First-principles data

crystal  symmetry  functional  result
Au3Ag  I4/mmm  r²SCAN+D3(BJ)  N(E) within ~0.2 eV of E_F 0.258 states/eV per atom; mean Fermi speed 12.94 10⁵ m/s; direction-averaged Drude plasma frequency 8.395 eV; intraband plasma energy for polarisation parallel to the basal plane 8.286 eV; intraband plasma frequency ω_p (E ∥ c) 8.608 eV; orientationally averaged ρλ figure of merit 9.536 10⁻¹⁶ Ω m²
Ba4La2AlInO2  I4/mmm  vdW-DF-C09  N(E) within ~0.2 eV of E_F 0.783 states/eV per atom